Calculated properties

## LiCaIrH6 in P3m1
DFT-r2SCAN results
volume of the conventional unit cell (9 atoms): 113.6 Å³
volume per atom: 12.62 Å³

## NaPuGe2Br8 in P2/m
r2SCAN+rVV10 results
unit cell volume (Z = 1): 370.6 Å³

## Ti2ZrZn in P4mm
r2SCAN+SOC results
cell volume V: 71.50 Å³
number of atoms in the cell: 4

## YFeB2 in Pnma
DFT-r2SCAN results
unit cell volume: 189.3 Å³
number of formula units Z: 4
volume per atom: 11.83 Å³

## InGaS3 in Cmc21
rVV10 results
unit cell volume (20 atoms): 462.3 Å³
volume per atom: 23.11 Å³

## Cu2In2SeSTe2 in C2
DFT-r2SCAN results
unit cell volume: 423.1 Å³
number of formula units Z: 2

## GaSnTe in R-3m
DFT (LDA) results
unit cell volume (hexagonal axes): 562.7 Å³
number of formula units Z: 6

## Ti2VPt5 in Ibam
DFT-r2SCAN results
cell volume V (Z = 4): 483.8 Å³

## Cs3LuCl3Br3 in R3m
DFT-PBEsol results
volume of the conventional unit cell (hexagonal axes): 1247 Å³
number of formula units Z: 3

## Ti8Ni in I4/mmm
DFT-PBEsol results
volume of the unit cell: 281.4 Å³
number of formula units Z: 2

## CaPbSO6 in P312
WC results
conventional cell volume (9 atoms): 112.6 Å³

## PrAuSb2 in P4/nmm
optB86b-vdW results
conventional cell volume: 202.9 Å³
number of atoms in the cell: 8

## Ga2Al2Sb3As in Fmm2
DFT-PBEsol results
unit-cell volume: 873.5 Å³
number of formula units Z: 4

## Cs2PtCl6 in Fm-3m
DFT-PBE results
volume of the unit cell: 1187 Å³
number of formula units Z: 4

## Sc4RhIn3 in Im-3m
DFT-r2SCAN results
volume of the conventional unit cell: 331.8 Å³
number of formula units Z: 2

## FeSi in R-3m
PET-OMAD-S (machine-learned potential) results
cell volume (hexagonal axes, 6 atoms): 61.22 Å³